Q: What does r²SCAN give for VCu4 (I4/m) (no spin)?
A: The density is 8.53 g/cm³ and the states at Fermi level is 0.968 per eV per atom.

Q: What does r²SCAN give for tetragonal GaRh4Sb3Sr2 (P-4m2)?
A: The plasma frequency is 3.47 eV, the rms Fermi velocity is 3.85 ×10⁵ m/s, the resistivity times mean free path is 17.0 ×10⁻¹⁶ Ω m², the lowest plasma frequency is 2.80 eV, the highest plasma frequency is 3.76 eV and the resistivity times mean free path along best axis is 14.3 ×10⁻¹⁶ Ω m².

Q: What does r²SCAN give for FeNi (P-6m2)?
A: The mean Bader charge (Fe) is 0.21 e and the mean Bader charge (Ni) is -0.21 e.

Q: What does HSE give for monoclinic PRbS2 (Cc)?
A: The mean distance from P to its 3 nearest neighbours is 2.139 Å.

Q: What does r²SCAN give for tetragonal AlGe2MgMn2 (P4mm)?
A: The volume is 16.7 Å³/atom.

Q: What does r2SCAN with HSE06 band edges give for a NiGe contact to CdSe(0001) (remark: this method failed a lab check: a barrier's change between two contacts on one III–V crystal; this method failed a lab check: a barrier's change between two nitrides or other such compounds on Si or Ge)?
A: The electron barrier is -0.0145 eV and the hole barrier is 1.43 eV.

Task: estimate the r2SCAN with HSE06 band edges result for Sr-site Ni in orthorhombic SiSr2 (4c (0.15, 0.25, 0.58)) (remark: further charges may be stable).
Answer: zero phonon line (hole capture at charge +1) 0.44 eV, relaxation energy (hole capture at charge +1) 0.14 eV, mean phonon energy (hole capture at charge +1) 17 meV, lower bound on the Huang Rhys factor (hole capture at charge +1) 8.7, classical barrier to nonradiative capture (hole capture at charge +1) 0.15 eV and emission peak if radiative (hole capture at charge +1) 0.29 eV

Q: What does HSE give for monoclinic Br2Cu3F6Sn (C2/m)?
A: The sizes of the largest moments within atomic spheres (Cu) is 0.84 μB.

Task: estimate the r2SCAN+rVV10 result for cubic LaAlO3(100)/tetragonal BiOF(001).
Answer: work of separation 1.80 J/m², shortest distance across 1.83 Å and interface dipole 0.502 eV

Task: estimate the LDA (VWN) result for Hf2V6SiGe3 (C2).
Answer: calculated band gap 0.00 eV

Task: estimate the r²SCAN result for monoclinic Bi2Ga3In8 (C2/m).
Answer: interband ε2 (0.5 eV) 211, interband ε2 (0.75 eV) 135, interband ε2 (1 eV) 89, interband ε2 (1.25 eV) 60, interband ε2 (1.5 eV) 43 and interband ε2 (2 eV) 24

Q: What does r²SCAN give for amorphous Ta0.6Al0.4O2.1 on 4H-SiC (remark: a learned potential made the glass)?
A: The insulator density is 5.587 g/cm³ and the insulator's optical permittivity is 3.299.